Simulation summary

Crystal, Symmetry, Theory, Result
Al5Pt4Sr2, #69, r2SCAN, volume of the conventional unit cell 918.3 Å³; number of atoms in the cell 44
Al7Fe5Dy, #44, PBE, cell volume V (26 atoms) 374.9 Å³
GaSiBr3, #10, r²SCAN+rVV10, unit-cell volume (Z = 4) 603.8 Å³; volume per atom 30.19 Å³
MoW3, #65, r2SCAN, unit cell volume 253.4 Å³; number of atoms in the cell 16; volume per atom 15.84 Å³